Simulation summary

r2SCAN+rVV10 predicts that Ag2 Be1 Cl4 (space group I-42m) has a hole mass (in the ab plane) of 2.2 m_e and a hole mass (along c) of 4.7 m_e. TASK predicts that Fr2 Na2 Se1 Te1 (space group Imma) has an electron effective mass of 0.28 m_e. derived from r2SCAN and from AFQMC on cohesion (with the RPA's size correction) predicts that LiTlO2 (space group I41/amd) has a cohesive energy per volume by AFQMC of 0.303 eV/Å³. HSE06+SOC predicts that hole carriers in O7 S1 Te2 (space group Pmn2_1) has a Seebeck coefficient at 900 K (doping 1e+18 per cm³) of 729 μV/K, a Seebeck coefficient at 900 K (doping 1e+19 per cm³) of 531 μV/K, a Seebeck coefficient at 900 K (doping 1e+20 per cm³) of 333 μV/K and a Seebeck coefficient at 900 K (doping 1e+21 per cm³) of 139 μV/K. r2SCAN meta-GGA gives Al1 Co2 Ta1 (space group P4/mmm) a states at Fermi level with spin-orbit coupling of 0.37 per eV per atom and a cohesive energy with spin-orbit coupling of 5.46 eV/atom. r2SCAN+rVV10 predicts that C20H17GeN (space group P-1) has a distance to the next valence band of 0.01 eV. r2SCAN meta-GGA predicts that Ga1 Ir7 (space group Fm-3m) has a states at Fermi level with spin-orbit coupling of 0.76 per eV per atom. r2SCAN meta-GGA predicts that N1 Nb4 Ni2 (space group Fd-3m) has a resistivity at 300 K of 96.0 μΩ cm. r2SCAN meta-GGA gives Ag4 In1 La2 Zn3 (space group P-4m2) an electrons per atom (filled shells, La 5d) of 2.3, a band centre from the Fermi level (filled shells, La 5d) of -1.97 eV, an electrons per atom (filled shells, La 4f) of 0.2, a band centre from the Fermi level (filled shells, La 4f) of -1.48 eV, an electrons per atom (filled shells, Ag 4d) of 9.8 and a band centre from the Fermi level (filled shells, Ag 4d) of -5.14 eV. r2SCAN meta-GGA predicts that the dilute limit of Cu doping in C1 N1 Ti2 (space group R-3m) has a change of volume by one atom of Cu of 9.7 Å³ and an excess of the heat at saturation over that from the element of 0.00 eV. r2SCAN meta-GGA predicts that an interstitial C atom in Ge1 O4 Sr2 (space group Pna2_1) (remark: with the framework broken) has a binding energy of one added C atom of -4.60 eV. r2SCAN meta-GGA gives Ag3 Ga1 (space group Pm-3m) (ε_biax = +1.6% in the (111) plane) a lowest optical phonon at the zone centre (negative if imaginary) of 75.69 cm⁻¹. SevenNet-l3i5+D3(BJ) (machine-learned potential) gives Hf1 Se4 Sr2 (space group Pbam) a lowest optical phonon at the zone centre (negative if imaginary) of 13.30 cm⁻¹. r2SCAN+rVV10 predicts that At1 Cl2 Cs1 Cu2 (space group P2_1/m) has a quadrupole coupling size (Cu) of 15.3 MHz, a highest NQR line (Cu) of 7.96 MHz, a field gradient Vzz (At) of 78.2 ×10²¹ V/m² and a field gradient's asymmetry (At) of 0.34. HSE06 hybrid DFT predicts that Al2 Hf5 N3 (space group R-3m) (-0.5% strain applied along the [11-20] axis) has a theoretical band gap of 0.00 eV. r2SCAN with HSE06 band edges predicts that As on the S site in As3 Ga5 S3 (space group Pmm2) (2h position, fractional coordinates 0.5, 0.34, 0.27) (remark: further charges may be stable) has a transition level above valence band (0/-1) of 0.46 eV and a transition level below conduction band (0/-1) of 1.25 eV.